Calculated properties

We ran DFT-HSE06 on H vacancy in C8H14ClGaN6S2 (P-1) (site 2i at 0.22 0.23 0.76) and found that its (-/0) acceptor level above the valence band is 1.93 eV and its (-/0) acceptor level below the conduction band is 0.34 eV. We ran DFT-r2SCAN on Ba2Au6Sn3 intermetallic (No. 189) and found that its reflectance (λ = 450 nm) is 47 %, its reflectance (λ = 550 nm) is 44 %, its reflectance (λ = 633 nm) is 56 % and its reflectance (λ = 650 nm) is 56 %. When ScFeGe (scandium iron germanide) (No. 129) is calculated with DFT-r2SCAN, the logarithmic volume derivative of the magnetic moment is 0.58 and the bulk modulus is 107 GPa. When Ti3Te4 (C2/m) (at 3 GPa) is calculated with DFT-r2SCAN, the a-axis length is 14.22 Å, the lattice parameter b is 3.779 Å, the length of lattice vector c is 6.979 Å, the density is 6.666 g/cc, the mean nearest-neighbour distance is 2.733 Å and the shortest center-to-vertex distance in the Ti coordination polyhedron is 2.698 Å. When Ag3CoF6 (silver cobalt fluoride) (No. 71) is calculated with DFT-HSE06, the computed lowest direct bandgap is 3.14 eV and the computed Eg (with SOC) is 2.55 eV. We ran r2SCAN+U shifted to the HSE06 gap on double perovskite Ca2FeOsO6 (No. 14) and found that its zero-frequency electronic refractive index is 2.38, its ε_inf is 5.67, its real refractive index (589 nm) is 2.61, its long-wavelength birefringence is 0.033, its Δn(589 nm) is 0.050 and its direct absorption onset at α = 1 μm⁻¹ is 2.57 eV. When a (0001) slab of platinum monoboride (No. 166) (Pt-terminated, with B beneath) is calculated with DFT-r2SCAN, the surface relaxation Δz of the outer Pt atoms (relative to the slab center, outward positive) is -0.08 Å. When PtSe4 (platinum selenide) (No. 14) is calculated with r2SCAN+rVV10, the average phonon frequency is 151 1/cm, the Debye temperature from the mean phonon frequency is 290 K, the maximum phonon gap is 7 1/cm, the zero-point energy (ZPE) is 28.1 meV per atom and the specific isochoric heat capacity cv at T = 298 K is 0.232 J/g·K. When holmium thiophosphate (No. 142) is calculated with DFT-r2SCAN (remark: 4f levels left out), the computed bandgap is 2.56 eV. We ran r2SCAN+rVV10 on a cubic ZnS(110)/CuGaS2(110) junction and found that its work of separation is 1.34 J m⁻², its d_min (film–substrate) is 2.27 Å and its interfacial dipole shift is -0.183 eV. We ran optPBE-vdW on ordered GeSe0.75Te0.25 (No. 6) (under uniaxial strain of +0.8% in the [010] direction) and found that its harmonic mean of the directional hole effective masses is 0.475 m₀, its E_strained − E_unstrained is 0.179 meV per atom and its uniaxial normal stress (compression negative) is 0.295 GPa. When CsK2YbCr2O8 (No. 8) is calculated with r2SCAN+U, the current spin polarisation P is 100 %. When Sr5Mn2N6 (strontium manganese nitride) (No. 15) is calculated with DFT-r2SCAN, the occupation n_3d per Mn atom is 5.2, the band center ε_3d − E_VBM of occupied Mn states is -3.20 eV, the occupation n_2p per N atom is 4.5 and the band center ε_2p − E_VBM of occupied N states is -3.07 eV. When the point defect v_N× (next to 5 Ta) in Ta5MoN6 (tantalum molybdenum nitride) (No. 157) (supercell of 36 atoms) is calculated with DFT-HSE06, the D(E) averaged from about 0.4 eV below to about 0.4 eV above EF is 0.209 states/eV per atom. We ran r2SCAN+rVV10 on InSn2Bi intermetallic (No. 59) and found that its abs. cross section per particle volume (small sphere in water, 400–700 nm) is 5.2 μm²/μm³ and its abs. cross section per particle volume (small sphere in water, 700–1350 nm) is 1.9 μm²/μm³. When AgZnF5 (P-1) is calculated with DFT-r2SCAN, the phonon cutoff frequency is 630 1/cm, the highest Γ-point LO phonon wavenumber is 630 1/cm, the average phonon frequency is 257 1/cm, the Debye temperature from the mean phonon frequency is 493 K, the maximum phonon gap is 27 1/cm and the zero-point energy (ZPE) is 47.8 meV per atom. When a (10-10) slab of HfSe (hafnium selenide) (No. 187) is calculated with r2SCAN+rVV10, the specific surface energy is 1.81 J m⁻². We ran DFT-r2SCAN on Ta2VPt intermetallic (No. 40) (remark: metallic, and in good metals electrons carry most of the heat) and found that its Pugh's ductility index (B/G) is 2.03, its longitudinal wave velocity is 4.92 km/s, its transverse acoustic velocity is 2.68 km/s, its mean sound speed is 2.99 km/s, its Debye temperature is 352 K and its minimum lattice thermal conductivity κ_min is 0.89 W m⁻¹ K⁻¹. We ran DFT-r2SCAN on CaAg3 (P63/mmc) and found that its density is 7.26 g/cc, its decomposition energy ΔEd (compound minus competing phases) is 60 meV per atom, its cohesion energy is 2.85 eV/atom and its total density of states (TDOS) at EF is 0.34 per eV per atom. We ran DFT-PBEsol on ordered Sn0.6Si0.3Ge0.1 (No. 160) (under uniaxial strain of +1% in the [11-20] direction) and found that its frequency of the lowest Γ-point optical mode (negative values denote imaginary frequencies) is 29.31 1/cm. When Ti4CuGe3 (titanium copper germanide) (No. 140) is calculated with DFT-r2SCAN, the ΔEf is -0.59 eV/atom. We ran r2SCAN+SOC on BaAgScSe3 (barium silver scandium selenide) (No. 62) and found that its spin splitting of the valence band is 0.00 meV, its k-linear spin-splitting coefficient of the valence band is 0.00 eV Å, its spin-orbit-induced spin splitting in the conduction band is 0.00 meV and its CB spin-splitting coefficient α is 0.00 eV Å. When In2ZrBr6 (P21/c) is calculated with r2SCAN+rVV10, the mean In Bader volume is 30.0 Å^3, the mean Zr Bader volume is 12.6 Å^3 and the mean Br Bader volume is 35.7 Å^3. We ran DFT-r2SCAN on Sr2ScBiO6 (strontium scandium bismuth oxide) (No. 14) (remark: doubtful) and found that its electron effective mass is 0.64 m₀. We ran DFT-r2SCAN on Pd3Cu2Ag3 intermetallic (No. 71) and found that its volume is 14.9 Å³ per atom. We ran DFT-HSE06 on the point defect v_Ti× (8-fold site) in Ti3TaRu2 intermetallic (No. 123) (supercell of 24 atoms) and found that its D(E) averaged from about 0.4 eV below to about 0.4 eV above EF is 0.583 states/eV per atom. We ran r2SCAN+rVV10 on Tm(OH)2Cl (No. 62) and found that its Pugh's ductility index (B/G) is 1.70, its longitudinal wave velocity is 4.48 km/s, its transverse acoustic velocity is 2.57 km/s, its mean sound speed is 2.85 km/s, its Debye temperature is 380 K and its minimum lattice thermal conductivity κ_min is 1.1 W m⁻¹ K⁻¹. We ran DFT-r2SCAN on Ir3B2 (iridium boride) (No. 43) and found that its shear modulus μ is 87.2 GPa, its Young's modulus (Y) is 238 GPa, its Poisson's ratio is 0.37, its density is 16.7 g/cc, its bulk modulus is 294 GPa and its universal anisotropy factor AU is 2.3. We ran DFT-r2SCAN on Ruddlesden–Popper Ba3Zr2O7 and found that its position of the strongest infrared absorption band is 211 1/cm, its integrated molar absorption coefficient of the strongest IR band is 3641 km/mol, its sum of IR intensities is 14294 km/mol and its highest polar longitudinal optical phonon frequency is 678 1/cm. We ran PBEsol+DMFT at 600 K with U = 7.6 eV and a fixed double counting on Fe5GeB2 (No. 140) (u: 7.6, double counting: fixed, bands: pbesol, kelvin: 600) and found that its proportion of states on the magnetic ions at the poorer edge of the DMFT band gap, defined as 0 if the gap is absent or set by a broad band is 0.00 %. We ran DFT-r2SCAN on RbLiS2O7 (No. 2) and found that its net magnetization is 0.00 μB/atom. We ran DFT-r2SCAN on Cs3K2OsO6 (cesium potassium osmium oxide) (No. 12) and found that its net magnetization is 0.08 μB/atom.